Q: What does MACE-MPA-0 (machine-learned potential) give for Ni2AgGe (P4/mmm)?
A: The volume of the unit cell (Z = 1) is 53.30 Å³.

Task: estimate the r²SCAN result for cubic silver(I) oxide (Ag2O) (Fm-3m).
Answer: volume of the unit cell 185.5 Å³ and number of atoms in the cell 12

Q: What does rev-vdW-DF2 give for WMoSSe3 (Pm)?
A: The volume of the unit cell is 119.6 Å³, the number of atoms in the cell is 6 and the volume per atom is 19.94 Å³.

Q: What does GGA-PBEsol give for monoclinic GaInSb2 (P2/m)?
A: The volume of the unit cell is 102.7 Å³ and the number of atoms in the cell is 4.

Task: estimate the vdW-DF3-opt2 result for Ti2Nb2C3Br2 (P-3m1).
Answer: volume of the unit cell 127.9 Å³ and number of formula units Z 1

Task: estimate the vdW-DF-C09 result for monoclinic ScLaI2Br2 (Pm).
Answer: volume of the unit cell 191.4 Å³ and number of atoms in the cell 6

Q: What does PET-MAD-S 1.6 (machine-learned potential) give for orthorhombic W6Nb (Fmmm)?
A: The volume of the unit cell (Z = 4) is 454.3 Å³ and the volume per atom is 16.22 Å³.

Q: What does r²SCAN+rVV10 give for trigonal Zr2OCl (P-3m1)?
A: The volume of the unit cell (Z = 2) is 150.2 Å³.

Task: estimate the r²SCAN result for cubic ytterbium monoxide (YbO) (Fm-3m).
Answer: volume of the unit cell (Z = 4) 108.6 Å³

Task: estimate the r²SCAN+rVV10 result for Li2CeBr2Cl4 (C2/m).
Answer: volume of the unit cell 461.2 Å³, number of formula units Z 2 and volume per atom 25.62 Å³

Q: What does r²SCAN+U give for wurtzite cobalt monoxide?
A: The volume of the unit cell is 47.76 Å³ and the number of atoms in the cell is 4.

Q: What does PET-MAD-S 1.6 (machine-learned potential) give for orthorhombic Sc2SbSe (Pmmn)?
A: The volume of the unit cell (8 atoms) is 187.6 Å³ and the volume per atom is 23.45 Å³.